First-principles data

Q: What does MACE-MPA-0 (machine-learned potential) give for SnTaRu2 (Fm-3m, #225)?
A: The volume of the unit cell is 251.9 Å³ and the number of formula units Z is 4.

Q: What does r2SCAN+rVV10 give for CsHf5Nb3Zn2Bi4 (Pmm2)?
A: The volume of the unit cell is 389.8 Å³, the number of formula units Z is 1 and the volume per atom is 25.99 Å³.